With SevenNet-0 (machine-learned potential), we obtain for CuNiSn2 (P-3m1) a unit cell volume of 73.15 Å³ and a number of formula units Z of 1.